formula, symmetry, case, theory, remark, result
KScC2O6, "R-3, no. 148", -, DFT (PBEsol), doubtful: two programs disagree under PBEsol, hole mass (harmonic mean over directions) 3.011 m_e
BeCd5Te6, "P3m1, no. 156", "biaxial ε_∥ = +2.4%, (11-20) plane", r2SCAN meta-GGA, -, "hole mass (harmonic mean over directions) 0.282 m_e; energy relative to the unstrained cell 7.468 meV/atom; mean in-plane stress, positive in tension 1.569 GPa"
Zn2MoO4, C2/c, +1.2% uniaxial strain along [010], r2SCAN meta-GGA, -, "hole mass (harmonic mean over directions) 0.373 m_e; energy relative to the unstrained cell 0.240 meV/atom; uniaxial stress, positive in tension 0.808 GPa"
ScSb3Se2Te4, "Pm, no. 6", -, r²SCAN+D3(BJ), -, hole mass (harmonic mean over directions) 0.236 m_e